Simulation summary

La2N2Se2Zr (I4/mmm) by r2SCAN → unit cell volume (Z = 2) 285.2 Å³
tetrafluorodiborane (P21/c) by HSE06+D3 → unit cell volume (12 atoms) 167.5 Å³
TiMo5Al2 (P-4m2) by vdW-DF2 → unit cell volume 130.1 Å³, number of formula units Z 1
Ge2HgS4Sn (Cmmm) by PET-OMat-S (machine-learned potential) → conventional cell volume 347.7 Å³, number of formula units Z 2, volume per atom 21.73 Å³
Al4PtSc2Si2 (I4/mmm) by SevenNet-0 (machine-learned potential) → cell volume 316.4 Å³, number of atoms in the cell 18, volume per atom 17.58 Å³
Pt5Li (C2/m) by PBEsol → cell volume V (12 atoms) 173.7 Å³
AcBiAl2O6 (Pmc21) by HSE06 → unit cell volume (20 atoms) 224.6 Å³
tetragonal H2LiN by r²SCAN+D4 → volume of the unit cell (Z = 8) 246.2 Å³